First-principles data

- FeSn₂(BO₃)₂ (space group C2/m), calculated at 300 K: r2SCAN+U+rVV10 frequency at which the normalised accumulated lattice thermal conductivity for 100 nm crystallites reaches 50% 51 1/cm, frequency at which the normalised accumulated lattice thermal conductivity for 100 nm crystallites reaches 90% 197 1/cm
- Eu2(CN2)Cl2 (space group C2/m), at 300 K: DFT-r2SCAN frequency at which the normalised accumulated lattice thermal conductivity for 100 nm crystallites reaches 50% 54 1/cm, frequency at which the normalised accumulated lattice thermal conductivity for 100 nm crystallites reaches 90% 113 1/cm
- α-LiGaO₂, calculated at 300 K: DFT-r2SCAN frequency at which the normalised accumulated lattice thermal conductivity for 100 nm crystallites reaches 50% 149 1/cm, frequency at which the normalised accumulated lattice thermal conductivity for 100 nm crystallites reaches 90% 342 1/cm
- Sr2Cu(PO4)2 (space group C2/m), at 600 K: DFT-r2SCAN frequency at which the normalised accumulated lattice thermal conductivity for 100 nm crystallites reaches 50% 70 1/cm, frequency at which the normalised accumulated lattice thermal conductivity for 100 nm crystallites reaches 90% 442 1/cm